Calculated properties

compound, space group, theory, electron density of states mass [m_e], effective density of conduction states at 300 K [per cm³], distance to the next conduction band of its spin [eV], distance to the conduction bottom of the other spin [eV], hole mass [m_e], hole density of states mass [m_e]
orthorhombic Y2UPuO8, Pmmm, r2SCAN, 5.5, 3.2e+20, 0.00, 0.06, 7.4, 6.0